DFT results

r²SCAN predicts that orthorhombic Mg2ZnO3 in Immm has a volume of the conventional unit cell of 113.0 Å³, a number of formula units Z of 2 and a volume per atom of 9.418 Å³.
r2SCANh gives Ag2BiO3 in Pc a volume of the unit cell (24 atoms) of 362.6 Å³.
GGA-PBE gives tetragonal potassium tetrafluoroaluminate (KAlF4) in I-4m2 a unit cell volume of 201.4 Å³, a number of atoms in the cell of 12 and a volume per atom of 16.78 Å³.
r²SCAN gives tetragonal TaRuCoAl in P4mm a cell volume V (Z = 1) of 55.12 Å³ and a volume per atom of 13.78 Å³.
GGA-PBEsol gives trigonal MnFeNi in P3m1 a unit-cell volume (3 atoms) of 30.53 Å³.
HSE predicts that tetragonal HfTi3Ir2Al16 in I4mm has a unit cell volume (44 atoms) of 712.0 Å³.
GGA-PBEsol gives monoclinic PdPtNi2Si4 in Pm a volume of the conventional unit cell (8 atoms) of 106.4 Å³ and a volume per atom of 13.30 Å³.
r²SCAN gives orthorhombic Li4OBr2 in Fmmm a cell volume V (28 atoms) of 416.6 Å³.
GGA-PBEsol gives monoclinic Cs3RbAg2Bi2 in Pm a conventional cell volume of 329.2 Å³, a number of formula units Z of 1 and a volume per atom of 41.15 Å³.
r2SCAN+U gives cubic Ca7Ce8Re8TlH48 in F-43m a cell volume (288 atoms) of 3197 Å³.
PET-MAD-S 1.6 (machine-learned potential) gives hexagonal FrCdCl3 in P63/mmc a volume of the unit cell (10 atoms) of 303.8 Å³ and a volume per atom of 30.38 Å³.
GGA-PBEsol predicts that PbReO3 in P63mc has a cell volume of 157.9 Å³ and a number of formula units Z of 2.